DFT results

Crystal, Space group, Functional, Result
PbBaP₂O₇, "Pnma, no. 62", r2SCAN, bandgap pressure coefficient α_P 50.2 meV/GPa; calculated band gap volume deformation potential -3.13 eV; calculated slope of the minimum direct gap vs. ln(V/V_0) -3.64 eV; bulk modulus −V(∂P/∂V) 62.2 GPa
CaMnF5, C2/c, r2SCAN+U, bandgap pressure coefficient α_P -11.9 meV/GPa; calculated band gap volume deformation potential 0.89 eV; calculated slope of the minimum direct gap vs. ln(V/V_0) 0.32 eV; logarithmic volume derivative of the magnetic moment 0.12; bulk modulus −V(∂P/∂V) 75.2 GPa